PET-OMAD-S (machine-learned potential) predicts that monoclinic AgCuAl2 (Cm, #8) has a unit cell volume (8 atoms) of 117.6 Å³. HISS predicts that monoclinic Mg2La2Cu2Si3Ge (C2, #5) has a unit cell volume of 387.0 Å³, a number of formula units Z of 2 and a volume per atom of 19.35 Å³. PET-MAD-S 1.6 (machine-learned potential) gives orthorhombic BaBi2S4 (Cmcm, #63) a unit cell volume (28 atoms) of 775.1 Å³. revPBE gives hcp Re (P63/mmc, #194) a unit cell volume (2 atoms) of 30.12 Å³.